CsNaGeF6 [Pbcm] was studied in r2SCAN, where its electron effective mass equals 0.61 m_e. BaSr2GeI8 [P2/m] was studied in r2SCAN+rVV10, where its quadrupole coupling size (Sr) equals 6.62 MHz, its highest NQR line (Sr) equals 1.05 MHz, its field gradient Vzz (Ge) equals 2.06 ×10²¹ V/m², its field gradient's asymmetry (Ge) equals 0.20, its quadrupole coupling size (Ge) equals 9.77 MHz and its highest NQR line (Ge) equals 1.62 MHz.